r²SCAN predicts that the (001) surface of Cd3BeS4 (space group I-42m) (ending in half a plane of Cd over 2 S, from the bulk band edges) has a VBM depth below vacuum of 5.72 eV.
r2SCAN with HSE06 band edges predicts that VB2 on top of AlGaN2(10-10) (remark: this method failed its lab check) has an electron barrier height of 1.91 eV and a hole barrier height of 2.28 eV.
r²SCAN gives P4SiSnZn2 (space group I-4) a Zn 3d electron count per atom (filled states) of 10, a normalized first moment of the occupied Zn 3d projected density of states about the VBM of -6.78 eV, a Sn 5s electron count per atom (filled states) of 1.2, a normalized first moment of the occupied Sn 5s projected density of states about the VBM of -8.29 eV, a Sn 5p electron count per atom (filled states) of 2.2 and a Si 3p electron count per atom (filled states) of 2.4.
r²SCAN predicts that Na3HoSc2Se6 (space group C2/m) has an electron effective mass along b of 0.57 m_0, an effective electron mass at 5° to the a direction of 0.62 m_0 and an electron effective mass at 5° from c* of 1.1 m_0.
r²SCAN gives the (0001) facet of tysonite-type BiF3 (7.2 Å thick film) a VBM depth below vacuum of 8.66 eV.
PBEsol predicts that Co2PtSi4Ti (space group Pm) has an enthalpy of formation of -0.51 eV/atom.
r2SCAN+rVV10 predicts that C4H6S4 (space group P21/c) has an average Bader volume of C of 10.1 Å3, an average Bader volume of H of 5.7 Å3 and an average Bader volume of S of 25.0 Å3.
r2SCAN+rVV10 gives the (11-21) surface of Bi3OTe3 (space group P63/m) (remark: perhaps lowered by a distortion) a surface energy per unit area of 0.35 J m⁻².
r2SCAN with HSE06 band edges gives a-HfO2 covered by Pd3Sr (remark: a learned potential made the glass; doubtful) a hole barrier height of 3.809 eV.
r2SCAN shifted to the HSE06 gap predicts that Ac3N5Pa2S2 (space group I4/mmm) has a calculated energy difference ΔE (absorption onset minus band gap) of 1.23 eV, a photon energy hν at the 10 per micron onset of direct absorption of 4.01 eV, a direct-transition absorption coefficient α(589 nm) of 0.021 per μm and an ideal solar cell efficiency for a 0.5 μm thick absorber with direct absorption only of 4.3 %.
r²SCAN predicts that the 193Ir Mössbauer spectrum of Sr2IrSn8 (space group P4/mmm) has a δIS (Ir, rel. to Ir metal) of -0.96 mm/s.
LDA gives CsRbI2Cl12 (space group R-3m) a V/N of 27.3 Å3/atom.
r²SCAN gives AgPd6Zn (space group P4/mmm) an enthalpy of formation of -0.18 eV/atom.
r²SCAN predicts that Mg2P2Sr (space group P-3m1) has an E_hull of 0.0 meV/atom, a cohesive energy per atom of 3.55 eV/atom and a calculated density of 2.83 g/cm^3.
r²SCAN gives amorphous W64Ta36 (remark: a learned potential made the glass; some cells are partly ordered) an isochoric specific heat capacity from harmonic phonons at 100 K of 0.0998 J/(g K), an isochoric specific heat capacity from harmonic phonons at 150 K of 0.118 J/(g K), an isochoric specific heat capacity from harmonic phonons at 200 K of 0.125 J/(g K), an isochoric specific heat capacity from harmonic phonons at 250 K of 0.129 J/(g K), an isochoric specific heat capacity from harmonic phonons at room temperature of 0.131 J/(g K) and an isochoric specific heat capacity from harmonic phonons at 400 K of 0.134 J/(g K).
MACE-MPA-0 (machine-learned potential) gives Cd2Ga2Sr (space group I4/mmm) a V/N of 24.3 Å3/atom.
r²SCAN gives Co2PbSn3 (space group Fmm2) (at 4 gigapascals) a unit cell dimension a of 5.427 angstrom, a unit cell dimension b of 8.979 angstrom, a c-axis lattice parameter of 8.882 angstrom, a calculated density of 10.46 g/cm^3, an average nearest-neighbor distance ⟨dNN⟩ of 2.695 angstrom and a smallest first-neighbour distance of lead of 2.749 angstrom.
r²SCAN predicts that Cs2ErF6Na double perovskite has a total (electronic + ionic) dielectric constant of 7.4.
r²SCAN predicts that Cu4NiSc5 (space group P4/mmm) has a small-sphere absorption in water over the 400–700 nm range of 26 μm²/μm³ and a small-sphere absorption in water over the 700–1350 nm range of 9.1 μm²/μm³.
r2SCAN+rVV10 gives Fm-3m RbH(110) on R-3m Bi2Te2Se(0001) a work of separation of 0.201 J m⁻², a shortest film–substrate distance of 3.41 angstrom and an interface dipole (ID) of -0.949 eV.
r²SCAN gives Ga4InZn2 (space group Immm) a L* of 94, a color coordinate a* of 0.00, a colour coordinate b* of 0.00 and a metric chroma C*ab of 0.00.
r²SCAN gives AuLaPdSn (space group P-3m1) a bare conduction-electron plasma energy Ep of 4.39 eV, a smallest eigenvalue of the unscreened plasma frequency tensor of 3.14 eV, an energy of the lowest plasmon mode of 12.18 eV, a solar absorptance of an opaque sample of 44 %, a visible light transmittance of a 10 nm film of 36 % and a spectral width of the indefinite-permittivity range of 0.00 eV.
r2SCAN+rVV10 shifted to the HSE06 gap predicts that Er2PmRb3S6 (space group C2/m) has a refractive index at 589 nm normal to the ab plane of 2.17, a refractive index n along [010] at λ = 589 nm of 2.29 and an index of refraction for a-polarized light (589 nm) of 2.29.
r2SCAN with HSE06's shift predicts that amorphous Ge18Sb18Se64 (remark: a learned potential made the glass) has an optical constant n at 1550 nm of 2.729.